DFT-PBE predicts that hexagonal O2 Si1 [#182] has a cell volume V (Z = 4) of 195.4 Å³.

DFT-r2SCAN gives hexagonal Al1 B24 Ga5 Mo12 Ta6 [#189] a unit cell volume (Z = 1) of 513.1 Å³ and a volume per atom of 10.69 Å³.

DFT-PBE predicts that YNbF8 [P42/mmc] has a cell volume V (Z = 2) of 417.4 Å³.

vdW-DF-cx+U predicts that SnCl2 [P-3m1] has a volume of the conventional unit cell of 89.61 Å³ and a number of atoms in the cell of 3.